We ran PBEsol+DMFT on hexagonal Mn2B3 (P63/mmc, #194) and found that its Sommerfeld constant is 8.660 mJ/(mol K²).